Computed values

* amorphous In27Zn27Al25Sn21 oxide: r2SCAN+rVV10 (remark: a learned potential made the glass) density 5.591 g/cc, modulus of elasticity 112.393 GPa, average cation coordination 4.984, average distance between bonded atoms 2.014 Å, formation energy -2.081 eV per atom
* CdIn2SnAs4 (I-42m): DFT (r2SCAN) density 5.551 g/cc, mean NN distance 2.633 Å, unit cell dimension a 6.127 Å, unit-cell parameter c 12.12 Å, mean distance between the tin site and the 4 closest atoms 2.623 Å
* Cr25Ge3 (P-4m2): DFT (r2SCAN) density 6.91 g/cc, formation energy with respect to competing phases 18 meV/atom, crystal binding energy relative to isolated atoms 3.51 eV per atom, total density of states (TDOS) at EF 0.43 per eV per atom
* a-Te0.76Sb0.13S0.06Ge0.05: r2SCAN+rVV10 (remark: a learned potential made the glass) density 5.61 g/cc
* Rb3Mg2H7 (I4/mmm): DFT (r2SCAN) density 2.73 g/cc, formation energy with respect to competing phases 4 meV/atom, crystal binding energy relative to isolated atoms 2.16 eV per atom
* Cs4PbO3 (P2_1): r2SCAN+rVV10 density 5.73 g/cc
* La15Pt44B16 (P4): DFT (r2SCAN) density 14.32 g/cc, formation energy with respect to competing phases 25 meV/atom, crystal binding energy relative to isolated atoms 6.39 eV per atom, total density of states (TDOS) at EF 0.23 per eV per atom
* Cd2Sn4Se5S (Cmmm): r2SCAN+rVV10 density 6.142 g/cc, mean NN distance 2.756 Å, unit cell dimension a 5.919 Å, unit-cell edge length b 17.39 Å, unit-cell parameter c 5.918 Å, average nearest-neighbor distance around S (CN = 6) 2.875 Å
* VCrPd4 (P4/mmm): DFT (r2SCAN) density 10.2 g/cc
* amorphous silicon yttrium strontium oxynitride (Si0.55Y0.23Sr0.22O0.921N0.496): a learned potential density 3.777 g/cc, number density 71.552 atoms/nm³, mean coordination of the cations 5.223
* a-Te0.7Ge0.14Sb0.1As0.06: r2SCAN+rVV10 (remark: a learned potential made the glass) density 5.590 g/cc, modulus of elasticity 20.574 GPa, mean coordination number ⟨r⟩ 2.553, average distance between bonded atoms 2.752 Å, formation energy 0.063 eV per atom
* MnCo2Cu2Be2Ga (P4/mmm): DFT (r2SCAN) density 7.42 g/cc, formation energy with respect to competing phases 95 meV/atom, crystal binding energy relative to isolated atoms 3.97 eV per atom, total density of states (TDOS) at EF 0.41 per eV per atom